rhombohedral dimolybdenum carbide (Mo2C) (R-3m)
functional: DFT-r2SCAN
volume-normalised absorption cross-section of a small spherical particle in water over 400–700 nm: 11 μm²/μm³
volume-normalised absorption cross-section of a small spherical particle in water over 700–1350 nm: 4.8 μm²/μm³

AuAsSe (Cm)
functional: r2SCAN+rVV10
volume-normalised absorption cross-section of a small spherical particle in water over 400–700 nm: 14 μm²/μm³
volume-normalised absorption cross-section of a small spherical particle in water over 700–1350 nm: 3.6 μm²/μm³

monoclinic La4RhPtBr2 (P2/m)
functional: r2SCAN+rVV10
volume-normalised absorption cross-section of a small spherical particle in water over 400–700 nm: 18 μm²/μm³
volume-normalised absorption cross-section of a small spherical particle in water over 700–1350 nm: 9.4 μm²/μm³

orthorhombic Ta5Nb6Pt (Immm)
functional: DFT-r2SCAN
volume-normalised absorption cross-section of a small spherical particle in water over 400–700 nm: 14 μm²/μm³
volume-normalised absorption cross-section of a small spherical particle in water over 700–1350 nm: 3.5 μm²/μm³

Heusler Pd2ZrAl
functional: DFT-r2SCAN
volume-normalised absorption cross-section of a small spherical particle in water over 400–700 nm: 18 μm²/μm³
volume-normalised absorption cross-section of a small spherical particle in water over 700–1350 nm: 8.7 μm²/μm³

SrAgAs (P-62m)
functional: DFT-r2SCAN
volume-normalised absorption cross-section of a small spherical particle in water over 400–700 nm: 7.7 μm²/μm³
volume-normalised absorption cross-section of a small spherical particle in water over 700–1350 nm: 2.2 μm²/μm³

tetragonal Ru2AuGa3 (P4/mmm)
functional: DFT-r2SCAN
volume-normalised absorption cross-section of a small spherical particle in water over 400–700 nm: 16 μm²/μm³
volume-normalised absorption cross-section of a small spherical particle in water over 700–1350 nm: 6.9 μm²/μm³

Ag2PdSn (F-43m)
functional: DFT-r2SCAN
volume-normalised absorption cross-section of a small spherical particle in water over 400–700 nm: 27 μm²/μm³
volume-normalised absorption cross-section of a small spherical particle in water over 700–1350 nm: 2.1 μm²/μm³

La2NbIr3Ge4 (P-4m2)
functional: DFT-r2SCAN
volume-normalised absorption cross-section of a small spherical particle in water over 400–700 nm: 16 μm²/μm³
volume-normalised absorption cross-section of a small spherical particle in water over 700–1350 nm: 5.8 μm²/μm³

Ca2Ni2Ga3 (C2/m)
functional: DFT-r2SCAN
volume-normalised absorption cross-section of a small spherical particle in water over 400–700 nm: 20 μm²/μm³
volume-normalised absorption cross-section of a small spherical particle in water over 700–1350 nm: 7.1 μm²/μm³

tetragonal Ni3Zn5 (I4/mmm)
functional: DFT-r2SCAN
volume-normalised absorption cross-section of a small spherical particle in water over 400–700 nm: 19 μm²/μm³
volume-normalised absorption cross-section of a small spherical particle in water over 700–1350 nm: 4.6 μm²/μm³

monoclinic TiTa2NbC4 (P2/m)
functional: DFT-r2SCAN
volume-normalised absorption cross-section of a small spherical particle in water over 400–700 nm: 19 μm²/μm³
volume-normalised absorption cross-section of a small spherical particle in water over 700–1350 nm: 8.0 μm²/μm³

Co2CrIn Heusler alloy
functional: DFT-r2SCAN
volume-normalised absorption cross-section of a small spherical particle in water over 400–700 nm: 12 μm²/μm³
volume-normalised absorption cross-section of a small spherical particle in water over 700–1350 nm: 5.0 μm²/μm³

orthorhombic V7Ga3H2 (Cmmm)
functional: DFT-r2SCAN
volume-normalised absorption cross-section of a small spherical particle in water over 400–700 nm: 13 μm²/μm³
volume-normalised absorption cross-section of a small spherical particle in water over 700–1350 nm: 4.0 μm²/μm³

tetragonal PrCo2B2 (I4/mmm)
functional: DFT-r2SCAN
volume-normalised absorption cross-section of a small spherical particle in water over 400–700 nm: 20 μm²/μm³
volume-normalised absorption cross-section of a small spherical particle in water over 700–1350 nm: 5.7 μm²/μm³

Li4Ba3Bi4 (Immm)
functional: r2SCAN+rVV10
volume-normalised absorption cross-section of a small spherical particle in water over 400–700 nm: 6.7 μm²/μm³
volume-normalised absorption cross-section of a small spherical particle in water over 700–1350 nm: 2.0 μm²/μm³

tetragonal WNiRh2 (I4/mmm)
functional: DFT-r2SCAN
volume-normalised absorption cross-section of a small spherical particle in water over 400–700 nm: 6.6 μm²/μm³
volume-normalised absorption cross-section of a small spherical particle in water over 700–1350 nm: 3.7 μm²/μm³

tetragonal SrPt2Sb2 (P4/nmm)
functional: DFT-r2SCAN
volume-normalised absorption cross-section of a small spherical particle in water over 400–700 nm: 25 μm²/μm³
volume-normalised absorption cross-section of a small spherical particle in water over 700–1350 nm: 7.0 μm²/μm³

MnPdAs (P-62m)
functional: DFT-r2SCAN
volume-normalised absorption cross-section of a small spherical particle in water over 400–700 nm: 16 μm²/μm³
volume-normalised absorption cross-section of a small spherical particle in water over 700–1350 nm: 6.0 μm²/μm³

KCo2As2 (I4/mmm)
functional: DFT-r2SCAN
volume-normalised absorption cross-section of a small spherical particle in water over 400–700 nm: 18 μm²/μm³
volume-normalised absorption cross-section of a small spherical particle in water over 700–1350 nm: 6.2 μm²/μm³

PtRhTe2 (Amm2)
functional: DFT-r2SCAN
volume-normalised absorption cross-section of a small spherical particle in water over 400–700 nm: 18 μm²/μm³
volume-normalised absorption cross-section of a small spherical particle in water over 700–1350 nm: 6.0 μm²/μm³

trigonal Rh2Au3Zn4 (P-3m1)
functional: DFT-r2SCAN
volume-normalised absorption cross-section of a small spherical particle in water over 400–700 nm: 22 μm²/μm³
volume-normalised absorption cross-section of a small spherical particle in water over 700–1350 nm: 5.1 μm²/μm³

orthorhombic Zr3OsCu (Cmcm)
functional: DFT-r2SCAN
volume-normalised absorption cross-section of a small spherical particle in water over 400–700 nm: 14 μm²/μm³
volume-normalised absorption cross-section of a small spherical particle in water over 700–1350 nm: 4.5 μm²/μm³

trigonal Cs3CaIn2Br9 (P-3m1)
functional: r2SCAN+rVV10
volume-normalised absorption cross-section of a small spherical particle in water over 400–700 nm: 1.9 μm²/μm³
volume-normalised absorption cross-section of a small spherical particle in water over 700–1350 nm: 11 μm²/μm³